DFT results

We ran PET-MAD-S 1.6 (machine-learned potential) on Hf₂N₂S (Immm) and found that its volume of the conventional unit cell is 165.8 Å³, its number of formula units Z is 2 and its volume per atom is 16.58 Å³.